Calculated properties

OFR2 run on ZnLi3 (I4/mmm), on the lattice of ZnAl3 finished: density of states within about 0.2 eV of the Fermi level = 0.384 states/eV per atom, mean Fermi velocity = 8.403 10⁵ m/s
DFT-HSE06 run on InS (Fm-3m, no. 225), under 1.5 GPa finished: density of states within about 0.2 eV of the Fermi level = 0.413 states/eV per atom, mean Fermi velocity = 9.038 10⁵ m/s, enthalpy relative to the I4/mmm structure = 144.5 meV/atom
HISS run on TiWCoCu (Pmmm, no. 47), +2% [001] uniaxial strain, lateral dimensions fixed finished: density of states within about 0.2 eV of the Fermi level = 0.587 states/eV per atom, mean Fermi velocity = 4.575 10⁵ m/s, energy relative to the unstrained cell = 4.463 meV/atom, uniaxial stress, positive in tension = 5.699 GPa
DFT-PBEsol run on TiN, (111) biaxial strain, ε_∥ = +2.4%, ε_⊥ = 0 finished: density of states within about 0.2 eV of the Fermi level = 0.431 states/eV per atom, mean Fermi velocity = 6.877 10⁵ m/s, Drude plasma energy (mean over directions) = 7.592 eV, Drude plasma energy (in the basal plane) = 7.525 eV, Drude plasma energy (along c) = 7.723 eV, resistivity times mean free path, ρλ (mean over directions) = 6.133 10⁻¹⁶ Ω m² [measured: unstrained TiN (Fm-3m): plasma energy = 7 eV]
rMS-RPBEl run on WSb4 (C2/c, no. 15) finished: density of states within about 0.2 eV of the Fermi level = 0.393 states/eV per atom
WC run on GaBiSe4 (Cmmm, no. 65) finished: density of states within about 0.2 eV of the Fermi level = 0.949 states/eV per atom
DFT-PBEsol run on MnNi2Al3 (P4/mmm, no. 123) (remark: not the ground state) finished: density of states within about 0.2 eV of the Fermi level = 0.448 states/eV per atom, spin polarisation near the Fermi level = -17.75 %, shear modulus (Hill average) = 83.28 GPa, Young's modulus (Hill average) = 213.2 GPa, elastic constant C11 = 259.5 GPa, elastic constant C12 = 99.55 GPa
HSEsol run on Ti4CoZn3 (1 1 0) surface (P4/mmm, no. 123), film thickness 6.4 Å finished: density of states within about 0.2 eV of the Fermi level = 0.390 states/eV per atom, spin polarisation near the Fermi level = -45.06 %, largest spin moment on one atom = 1.884 μB
DFT-r2SCAN run on HfTi2Al2 (1 0 0) surface (P4/mbm, no. 127), film thickness 3.7 Å finished: density of states within about 0.2 eV of the Fermi level = 1.246 states/eV per atom
DFT-r2SCAN run on MoRuCo (Amm2, no. 38), biaxial ε_∥ = -1%, (001) plane finished: density of states within about 0.2 eV of the Fermi level = 0.880 states/eV per atom, energy relative to the unstrained cell = 4.506 meV/atom, mean in-plane stress, positive in tension = -5.636 GPa
DFT-PBEsol run on In3NSb2 (I-4m2, no. 119) finished: density of states within about 0.2 eV of the Fermi level = 0.327 states/eV per atom
rev-vdW-DF2 run on TaCr2 (Fd-3m), +1% uniaxial strain along [111] finished: density of states within about 0.2 eV of the Fermi level = 1.034 states/eV per atom
DFT-HSE06 run on ordered Be2Zr0.5Ti0.5 (Immm, no. 71), biaxial ε_∥ = -1%, (001) plane finished: density of states within about 0.2 eV of the Fermi level = 0.360 states/eV per atom, energy relative to the unstrained cell = 2.377 meV/atom, mean in-plane stress, positive in tension = -3.152 GPa
PBEsol+SOC run on FeRhPdMn (I-4m2, no. 119) finished: density of states within about 0.2 eV of the Fermi level = 0.774 states/eV per atom, largest spin moment on one atom = 3.302 μB, largest orbital moment on one atom, in size = 0.079 μB
DFT-PBEsol run on W2Mo (1 0 0) surface (I4/mmm, no. 139), film thickness 11.0 Å finished: density of states within about 0.2 eV of the Fermi level = 0.924 states/eV per atom
AM05+SOC run on CsCl-type RhAl, biaxial ε_∥ = +2%, (111) plane finished: density of states within about 0.2 eV of the Fermi level = 0.322 states/eV per atom, mean Fermi velocity = 5.079 10⁵ m/s